First-principles data

potassium lead lanthanum selenide KPbLaSe3 (#63)
functional: r2SCAN meta-GGA
remark: or more
largest principal value of the conduction-band effective mass tensor: 50 m₀
hole effective mass in the heaviest direction: 50 m₀

RbCrSCl (#129)
functional: r2SCAN+rVV10
remark: or more
largest principal value of the conduction-band effective mass tensor: 50 m₀
hole effective mass in the heaviest direction: 50 m₀

Ruddlesden-Popper Sr2TiO4 (I4/mmm)
functional: r2SCAN+rVV10
remark: or more
largest principal value of the conduction-band effective mass tensor: 50 m₀

lead tungsten oxide PbWO4 (#9)
functional: a calculation of effective masses (r2SCAN on HSE06's structure, without spin-orbit coupling)
remark: or more
largest principal value of the conduction-band effective mass tensor: 50 m₀

TaMoSe3Br (#156)
functional: r2SCAN+D4
remark: or more
largest principal value of the conduction-band effective mass tensor: 50 m₀
hole effective mass in the heaviest direction: 50 m₀

ThPI (Pmmn)
functional: r2SCAN+D4
remark: or more
largest principal value of the conduction-band effective mass tensor: 50 m₀

alpha-HfNCl
functional: r2SCAN+D4
remark: or more
largest principal value of the conduction-band effective mass tensor: 50 m₀
hole effective mass in the heaviest direction: 50 m₀

Hg2P2Se6 (#148)
functional: a calculation of effective masses (r2SCAN on HSE06+D3's structure, without spin-orbit coupling)
largest principal value of the conduction-band effective mass tensor: 2.86 m₀